With r2SCAN meta-GGA, we obtain for non-crystalline Ir₅₀Ta₅₀ (remark: a learned potential made the glass; some cells are partly ordered; this method failed its lab check) a total thermal conductivity λ at T = 100 K of 1.64 W/m·K, a total thermal conductivity λ at T = 150 K of 2.28 W/m·K, a total thermal conductivity λ at T = 200 K of 2.90 W/m·K, a total thermal conductivity λ at T = 250 K of 3.51 W/m·K, a total thermal conductivity λ at T = 400 K of 5.35 W/m·K and a total thermal conductivity λ at T = 500 K of 6.61 W/m·K.
Calculations on non-crystalline B₂₀Ni₅₀W₃₀ with r2SCAN meta-GGA (remark: a learned potential made the glass; this method failed its lab check) yield a total thermal conductivity λ at T = 600 K of 9.99 W/m·K.